First-principles data

Q: What does r2SCAN give for tetragonal La$_{2}$Ag$_{3}$Zn$_{4}$In (space group P-4m2, No. 115)?
A: The volume-normalized absorption cross section of a small nanosphere in water (400–700 nm) is 27 μm²/μm³ and the volume-normalized absorption cross section of a small nanosphere in water (700–1350 nm) is 5.0 μm²/μm³.

Q: What does PBEsol give for orthorhombic ordered Cd$_{0.8}$Hg$_{0.2}$S$_{0.6}$Se$_{0.4}$ (space group Imm2, No. 44)?
A: The lowest q = 0 optical phonon frequency ν$_{opt}$ (minus sign if imaginary) is 27.19 cm⁻¹, the lattice thermal conductivity (κ$_{xx}$ + κ$_{yy}$ + κ$_{zz}$)/3 at room temperature is 2.671 W/m-K and the κ$_{l}$,avg (300 K, no isotope scattering) is 2.697 W/m-K.

Q: What does PBEsol give for monoclinic La$_{3}$Bi$_{6}$SbAs$_{2}$ (space group C2/m, No. 12) (-1% isotropic strain within the (010) plane)?
A: The lowest q = 0 optical phonon frequency ν$_{opt}$ (minus sign if imaginary) is 26.16 cm⁻¹.

Q: What does r2SCAN give for Sr3GeO5 (space group P-43m)?
A: The Frohlich constant for electrons is 2.29, the conduction-band polaron binding energy is 122 meV, the m*$_{pol}$ (electron) is 0.63 m_0, the Fröhlich α (holes) is 7.29 and the mean energy of the longitudinal polar phonons is 52 meV.

Task: estimate the r2SCAN result for monoclinic Ir$_{3}$PdSi$_{4}$ (space group Pm, No. 6).
Answer: Ir-5d N(E$_{F}$) per eV per Ir atom 0.26, Pd-4d N(E$_{F}$) per eV per Pd atom 0.067 and Si-3p N(E$_{F}$) per eV per Si atom 0.13

Task: estimate the r2SCAN result for monoclinic La$_{5}$Rh$_{2}$ (space group C2/c, No. 15).
Answer: calculated band-gap energy 0.00 eV

Q: What does r2SCAN give for the (0001) surface plane of hexagonal Y$_{4}$GeN$_{3}$ (space group P6$_{3}$/mmc, No. 194) (terminated by Ge over Y)?
A: The workfunction is 5.53 eV.

Task: estimate the HSE06 result for monoclinic K$_{4}$NiPdSe$_{4}$ (space group C2/m, No. 12) (in the K$_{4}$NiPdTe$_{4}$ lattice).
Answer: mean NN distance 2.883 Å and average nearest-neighbor distance at the 2-coordinate Se site 2.511 Å

Q: What does r2SCAN+rVV10 give for monoclinic Cs$_{2}$PuBr$_{4}$Cl$_{2}$ (space group C2/m, No. 12)?
A: The hull distance is 6 meV/atom, the cohesive energy of the solid is 3.58 eV atom⁻¹, the calculated density is 4.79 g/cm^3 and the formation energy per atom including spin-orbit coupling is -2.059 eV atom⁻¹.

Task: estimate the HSE06 + spin-orbit coupling result for electrons in GeSi3O8 (space group P3221).
Answer: (PF/τ)_max (300 K) 3.0 ×10¹⁰ W/(m K² s), (PF/τ)_max (600 K) 8.3 ×10¹⁰ W/(m K² s) and (PF/τ)_max (900 K) 14 ×10¹⁰ W/(m K² s)

Task: estimate the r2SCAN+rVV10 result for the (110) surface plane of monoclinic ordered AgIn$_{0.5}$Ga$_{0.5}$TeSe (space group C2, No. 5) (terminated by Se over In, from the bulk band edges).
Answer: surface electron affinity (EA) 4.86 eV

Q: What does r2SCAN give for orthorhombic Ba$_{2}$Pt$_{3}$Zn$_{5}$ (space group Ibam, No. 72)?
A: The CIELAB lightness is 81, the a* is 1, the color parameter b* is 7 and the C*$_{ab}$ is 7.

Q: What does PBEsol give for rhombohedral MnPtH$_{6}$ (space group R-3, No. 148)?
A: The total magnetic moment per atom is 0.00 Bohr magnetons per atom.

Q: What does r2SCAN give for trigonal Fe$_{7}$Co$_{2}$ (space group P-3m1, No. 164)?
A: The shear modulus G is 100 GPa and the modulus of elasticity in tension is 255 GPa.

Q: What does r2SCAN+rVV10 give for the TaN(10-11) (P-62m)/TiSi(110) interface, lattice match 2?
A: The W$_{sep}$ is 2.81 J/m2, the shortest nearest-neighbour distance across the interface is 1.82 Å and the ΔΦ (film relative to the substrate) is -0.0273 eV.

Q: What does r2SCAN give for orthorhombic LiTbO$_{2}$ (space group Pnma, No. 62)?
A: The formation enthalpy is -3.17 eV atom⁻¹.

Q: What does r2SCAN give for rhombohedral Co$_{3}$Ir$_{2}$ (space group R-3m, No. 166)?
A: The real part of the dielectric function at 633 nm is -16 and the imaginary part of the dielectric function at 633 nm is 27.

Q: What does SCAN+rVV10 give for Ba2BiBr (space group R-3m) (on the lattice of Ba2BiI)?
A: The calculated minimum direct energy gap is 1.154 eV.

Q: What does r2SCAN give for Y4AgS2 (space group Cmcm) (remark: metallic, and in good metals electrons carry most of the heat)?
A: The K/μ is 1.91, the longitudinal wave speed c$_{L}$ is 5.04 km/s, the transverse wave speed c$_{T}$ is 2.80 km/s, the average speed of sound is 3.11 km/s, the Debye characteristic temperature is 319 K and the minimum lattice thermal conductivity is 0.70 W/m-K.

Task: estimate the r2SCAN result for tetragonal Y$_{2}$MgRh$_{4}$Sn$_{3}$ (space group P-4m2, No. 115).
Answer: calculated band-gap energy 0.00 eV

Task: estimate the r2SCAN result for orthorhombic Ni$_{3}$Pt$_{13}$ (space group Amm2, No. 38).
Answer: max. atomic moment 1.16 μB, saturation magnetic polarisation J$_{s}$ 0.34 T, magnitude of the spin polarization at the Fermi level 41 % and energy advantage of parallel spin alignment over the best alternative arrangement 7 meV per magnetic atom

Task: estimate the r2SCAN result for tetragonal CaRuIrGe$_{2}$ (space group I-4m2, No. 119).
Answer: ω$_{p}$ 3.78 eV, RMS Fermi velocity 4.49 ×10⁵ m/s, product of resistivity and mean free path 16.7 ×10⁻¹⁶ Ω m², ħω_p,min 3.46 eV, plasma frequency along the direction where it is highest 4.35 eV and product of resistivity and electron mean free path along the most favourable axis 12.1 ×10⁻¹⁶ Ω m²

Q: What does PBEsol give for Sr2MgAs2 (space group Cmc21)?
A: The formation enthalpy is -1.08 eV atom⁻¹.

Q: What does r2SCAN with HSE06 band edges give for the point defect $\mathrm{Lu_{i}}$ in M'-LuTaO$_{4}$ (at the allowed chemical potentials that minimize its formation energy)?
A: The formation energy at the VBM for charge state +3 is -6.27 eV, the formation energy at the VBM for charge state +2 is -2.17 eV, the formation energy at the VBM for charge state +1 is 2.10 eV and the formation energy at the VBM for charge state 0 is 6.89 eV.

Task: estimate the r2SCAN result for W5Al (space group Cmmm).
Answer: cell volume per atom 15.7 Å³ per atom

Q: What does LDA give for the (100) surface of SrInP (space group Pnma) (3.7 Å film)?
A: The surface electron affinity (EA) is 3.19 eV.

Q: What does r2SCAN+rVV10 give for the MgO(100)/SrY$_{2}$O$_{4}$(100) interface?
A: The W$_{sep}$ is 0.54 J/m2, the shortest nearest-neighbour distance across the interface is 2.12 Å and the interfacial dipole is 0.73 eV.

Task: estimate the r2SCAN+U result for orthorhombic Zn$_{2}$Mn$_{3}$O$_{8}$ (space group Pmn2$_{1}$, No. 31).
Answer: elastic stiffness constant C$_{11}$ 354 GPa, elastic stiffness constant C$_{12}$ 121 GPa, elastic stiffness constant C$_{13}$ 99.5 GPa, elastic stiffness constant C$_{22}$ 319 GPa, elastic stiffness constant C$_{23}$ 98.8 GPa and elastic stiffness constant C$_{33}$ 210 GPa

Task: estimate the r2SCAN+rVV10 with HSE06 band edges result for the hexagonal C(0001)/AlN(10-10) contact (remark: this method failed a lab check: a barrier's change between two metals on one substrate).
Answer: n-type Schottky barrier height 3.63 eV and p-type Schottky barrier height 2.01 eV

Q: What does PBEsol give for tetragonal Hf$_{2}$Si (space group I4/mcm, No. 140)?
A: The density of states within about 0.2 eV of the Fermi energy is 0.410 states/eV per atom.

Q: What does r2SCAN give for trigonal Sr$_{4}$Ta$_{2}$O$_{9}$ (space group P-3c1, No. 165)?
A: The Ta-site V$_{zz}$ is 8.89 ×10²¹ V/m², the tantalum electric field gradient (EFG) asymmetry parameter is 0.00, the magnitude of the Ta quadrupole coupling constant is 681 MHz and the highest-frequency Ta NQR line is 146 MHz.

Task: estimate the r2SCAN+rVV10 result for Ra2AsBr (space group R-3m).
Answer: m$_{n}$* parallel to the (001) plane 0.46 m_0 and electron mass parallel to the c-axis 0.45 m_0